Within r²SCAN, Sc3GeTe2 in #70 is found to have an E above hull of 0.0 meV atom⁻¹, an atomization energy per atom of 4.68 eV atom⁻¹, an electronic density of states at the Fermi level N(EF) of 0.43 per eV per atom, a Sommerfeld parameter γ from the bare DOS at EF of 6.06 mJ/(mol K²), a volumetric mass density of 5.32 g/cm3 and a ΔHf (incl. SOC) of -1.257 eV atom⁻¹.
Within r²SCAN+rVV10, Y6Bi2As3Te in #12 is found to have an E above hull of 20 meV atom⁻¹, an atomization energy per atom of 5.15 eV atom⁻¹, an electronic density of states at the Fermi level N(EF) of 0.20 per eV per atom, a Sommerfeld parameter γ from the bare DOS at EF of 5.5 mJ/(mol K²), a volumetric mass density of 6.62 g/cm3 and a ΔHf (incl. SOC) of -1.569 eV atom⁻¹.
Ce3PbSn6 in #65 was studied in r²SCAN, where its E above hull equals 5 meV atom⁻¹, its atomization energy per atom equals 4.04 eV atom⁻¹, its electronic density of states at the Fermi level N(EF) equals 0.65 per eV per atom, its Sommerfeld parameter γ from the bare DOS at EF equals 15.2 mJ/(mol K²), its volumetric mass density equals 7.97 g/cm3 and its ΔHf (incl. SOC) equals -0.614 eV atom⁻¹.
MnCu3Au2 in #70 was studied in r²SCAN, where its E above hull equals 45 meV atom⁻¹, its atomization energy per atom equals 3.73 eV atom⁻¹, its electronic density of states at the Fermi level N(EF) equals 0.31 per eV per atom, its Sommerfeld parameter γ from the bare DOS at EF equals 4.44 mJ/(mol K²), its volumetric mass density equals 12.51 g/cm3 and its ΔHf (incl. SOC) equals -0.120 eV atom⁻¹.
Pt2TaAl in #123 was studied in r²SCAN, where its E above hull equals 60 meV atom⁻¹, its atomization energy per atom equals 6.57 eV atom⁻¹, its electronic density of states at the Fermi level N(EF) equals 0.58 per eV per atom, its Sommerfeld parameter γ from the bare DOS at EF equals 5.44 mJ/(mol K²), its volumetric mass density equals 16.31 g/cm3 and its ΔHf (incl. SOC) equals -0.820 eV atom⁻¹.
CaBi2NbO8 in #65 was studied in r²SCAN, where its E above hull equals 89 meV atom⁻¹, its atomization energy per atom equals 4.91 eV atom⁻¹, its electronic density of states at the Fermi level N(EF) equals 0.15 per eV per atom, its Sommerfeld parameter γ from the bare DOS at EF equals 4.3 mJ/(mol K²), its volumetric mass density equals 6.78 g/cm3 and its ΔHf (incl. SOC) equals -1.848 eV atom⁻¹.
Within r²SCAN, La2Ag2O5 in #12 is found to have an E above hull of 63 meV atom⁻¹, an atomization energy per atom of 5.20 eV atom⁻¹, an electronic density of states at the Fermi level N(EF) of 0.31 per eV per atom, a Sommerfeld parameter γ from the bare DOS at EF of 6.48 mJ/(mol K²) and a volumetric mass density of 6.96 g/cm3.
Within r²SCAN, La3Co2 in #167 is found to have an E above hull of 153 meV atom⁻¹, an atomization energy per atom of 4.16 eV atom⁻¹, an electronic density of states at the Fermi level N(EF) of 0.58 per eV per atom, a Sommerfeld parameter γ from the bare DOS at EF of 6.85 mJ/(mol K²) and a volumetric mass density of 6.63 g/cm3.